Simulation summary

Within r²SCAN, TiVB4 (space group P6/mmm) (1 + 1 superlattice) is found to have a dimensionless electron–phonon coupling λ<sub>el</sub>-ph of 0.301 and a mean free path of electrons at 300 K of 12.18 nm.
Ti<sub>2</sub>TaAl (space group Fm-3m) was studied in r²SCAN, where its dimensionless electron–phonon coupling λ<sub>el</sub>-ph equals 0.653 and its mean free path of electrons at 300 K equals 2.454 nm.